## alpha-B₂O₃(101̄1)
r²SCAN+rVV10 results
E_surf: 0.56 J/m²
experimental value: B2O3 (phase not stated): mean surface energy = 0.096 J/m² (solid)

## Mo2 S8 W1 Zr1 [P6̄m2], chromium at the molybdenum position, site fraction 1/6
r²SCAN results
D(E) averaged from about 0.4 eV below to about 0.4 eV above E_F: 0.144 states/eV per atom